Calculations on amorphous Zr/In-doped SnO2 (14 cation % Zr and 10 cation % In) with r2SCAN meta-GGA (remark: a learned potential made the glass) yield an ε(0) of 14.775.